First-principles data

V3Co2Ga2 in R-3m | DFT-r2SCAN | volume per atom 12.6 A^3/atom
Ca2HfOS3 in Immm | AM05 | softest optical mode frequency at q = 0 (negative if unstable) -145.7 cm⁻¹
NiPd3 in P4/mmm | DFT-r2SCAN | B_0 187 GPa
glassy silicon-oxygen (33.3 at.% Si and 66.7 at.% O), titanium interstitial defect (Tiᵢ), avg. over sites | DFT-HSE06 (remark: this method missed its lab check; a learned potential made the glass; HSE06 spreads holes too much in silica) | E_t − E_V, vertical transition +2 → +1 5.38 eV | +2 → +1 charge transition level below the conduction band bottom, atoms fixed in the relaxed structure of charge state +2 2.11 eV | E_t − E_V, vertical transition +1 → +2 2.90 eV | +1 → +2 charge transition level below the conduction band bottom, atoms fixed in the relaxed structure of charge state +1 4.59 eV | E_t − E_V, vertical transition 0 → +1 3.30 eV | 0 → +1 charge transition level below the conduction band bottom, atoms fixed in the relaxed structure of charge state 0 4.19 eV